Simulation summary

Formula & Symmetry & Method & Result \\
\hline
MnFe2Si & P4_2/mmc & r²SCAN & volume of the unit cell (16 atoms) 172.9 Å³ \\
La2LuScO6 & P-6m2 & r²SCAN & volume of the unit cell (10 atoms) 193.3 Å³ \\
Mg2SSe & Pmmn & r²SCAN & volume of the unit cell (8 atoms) 151.5 Å³ \\
Ag8GaAl7O16 & P1 & r2SCANh & volume of the unit cell 409.0 Å³; number of formula units Z 1 \\
KNaCdS2 & I-4m2 & LDA & volume of the unit cell (10 atoms) 231.3 Å³ \\
La7Rh3 & P6_3mc & r²SCAN & volume of the unit cell 588.2 Å³; number of formula units Z 2 \\
MnV2O4 & Fd-3m & r²SCAN & volume of the unit cell (Z = 8) 607.6 Å³ \\
LaRuSi & P4/nmm & r²SCAN & volume of the unit cell (Z = 2) 129.4 Å³; volume per atom 21.56 Å³ \\
NbCu2Al & P4/mmm & PBEsol & volume of the unit cell 54.49 Å³; number of atoms in the cell 4 \\
As9F & P3 & r2SCAN+rVV10 & volume of the unit cell 1091 Å³; number of formula units Z 3 \\
Mg5Hg3 & P6_3/mcm & r²SCAN & volume of the unit cell 345.0 Å³; number of formula units Z 2 \\
YScAg4 & C2/m & SG4 & volume of the unit cell 231.9 Å³; number of atoms in the cell 12 \\